HSE06 + spin-orbit coupling predicts that holes in CuInTeS in R3m has a (S²σ/τ)_max at T = 300 K of 3.0 ×10¹⁰ W/(m K² s), a (S²σ/τ)_max at T = 600 K of 6.3 ×10¹⁰ W/(m K² s) and a (S²σ/τ)_max at T = 900 K of 8.2 ×10¹⁰ W/(m K² s). HSE06 + spin-orbit coupling predicts that mobile electrons in Na₂PdC₂ in P3̄m1 has a (S²σ/τ)_max at T = 300 K of 7.9 ×10¹⁰ W/(m K² s), a (S²σ/τ)_max at T = 600 K of 22 ×10¹⁰ W/(m K² s) and a (S²σ/τ)_max at T = 900 K of 39 ×10¹⁰ W/(m K² s). HSE06 + spin-orbit coupling gives holes in rock-salt SrTe in Fm-3m a (S²σ/τ)_max at T = 300 K of 5.3 ×10¹⁰ W/(m K² s), a (S²σ/τ)_max at T = 600 K of 14 ×10¹⁰ W/(m K² s) and a (S²σ/τ)_max at T = 900 K of 25 ×10¹⁰ W/(m K² s). r²SCAN + spin-orbit coupling predicts that electrons in AgPS in Pnma (remark: The undoped crystal's own electrons and holes change the coefficient by 10 μV/K or more up to 10¹⁹ per cm³ at 600 K and up to 10²⁰ at 900 K, and the second set's often at heavier doping and lower temperature too. Those values hang on the gap, and on giving electrons and holes the same relaxation time. r2SCAN usually makes a gap too narrow. HSE06 gives these bands a gap of 0.89 eV) has a (S²σ/τ)_max at T = 300 K of 25 ×10¹⁰ W/(m K² s), a (S²σ/τ)_max at T = 600 K of 53 ×10¹⁰ W/(m K² s) and a (S²σ/τ)_max at T = 900 K of 72 ×10¹⁰ W/(m K² s). r²SCAN + spin-orbit coupling gives mobile electrons in SC16 gallium monoarsenide (remark: The undoped crystal's own electrons and holes change the coefficient by 10 μV/K or more up to 10¹⁸ per cm³ at 300 K, up to 10¹⁹ at 600 K and up to 10¹⁹ at 900 K, and the second set's often at heavier doping and lower temperature too. Those values hang on the gap, and on giving electrons and holes the same relaxation time. r2SCAN can close a real gap) a maximum S²σ/τ at 600 K for abs(S) ≥ 100 μV/K of 28 ×10¹⁰ W/(m K² s). HSE06 + spin-orbit coupling gives mobile electrons in Ba₃TeS₂ in P3̄m1 a (S²σ/τ)_max at T = 300 K of 10 ×10¹⁰ W/(m K² s), a (S²σ/τ)_max at T = 600 K of 29 ×10¹⁰ W/(m K² s) and a (S²σ/τ)_max at T = 900 K of 50 ×10¹⁰ W/(m K² s). HSE06 + spin-orbit coupling gives hole carriers in SnW₂O₈ in P2/c (remark: The holes are so heavy that they may hop rather than move in bands, which the calculation assumes) a (S²σ/τ)_max at T = 300 K of 15 ×10¹⁰ W/(m K² s), a (S²σ/τ)_max at T = 600 K of 19 ×10¹⁰ W/(m K² s) and a (S²σ/τ)_max at T = 900 K of 20 ×10¹⁰ W/(m K² s). HSE06 + spin-orbit coupling gives mobile electrons in LaSc₃S₆ in P2₁/m a (S²σ/τ)_max at T = 300 K of 3.8 ×10¹⁰ W/(m K² s), a (S²σ/τ)_max at T = 600 K of 9.4 ×10¹⁰ W/(m K² s) and a (S²σ/τ)_max at T = 900 K of 14 ×10¹⁰ W/(m K² s). r²SCAN + spin-orbit coupling gives mobile electrons in Na₂S₄O₆·2H₂O in C2 a (S²σ/τ)_max at T = 300 K of 21 ×10¹⁰ W/(m K² s), a (S²σ/τ)_max at T = 600 K of 27 ×10¹⁰ W/(m K² s) and a (S²σ/τ)_max at T = 900 K of 30 ×10¹⁰ W/(m K² s). HSE06 + spin-orbit coupling gives electrons in La2BiO5 in P21/c a (S²σ/τ)_max at T = 300 K of 16 ×10¹⁰ W/(m K² s), a (S²σ/τ)_max at T = 600 K of 24 ×10¹⁰ W/(m K² s) and a (S²σ/τ)_max at T = 900 K of 21 ×10¹⁰ W/(m K² s). r²SCAN + spin-orbit coupling predicts that mobile electrons in BaSrAuSb in F4̄3m (remark: The undoped crystal's own electrons and holes change the coefficient by 10 μV/K or more up to 10¹⁹ per cm³ at 900 K, and the second set's often at heavier doping and lower temperature too. Those values hang on the gap, and on giving electrons and holes the same relaxation time. r2SCAN usually makes a gap too narrow. HSE06 gives these bands a gap of 0.85 eV) has a maximum S²σ/τ at 300 K for abs(S) ≥ 100 μV/K of 25 ×10¹⁰ W/(m K² s). r²SCAN + spin-orbit coupling predicts that mobile electrons in okayamalite (Ca₂SiB₂O₇) has a (S²σ/τ)_max at T = 300 K of 3.2 ×10¹⁰ W/(m K² s), a (S²σ/τ)_max at T = 600 K of 8.6 ×10¹⁰ W/(m K² s) and a (S²σ/τ)_max at T = 900 K of 15 ×10¹⁰ W/(m K² s).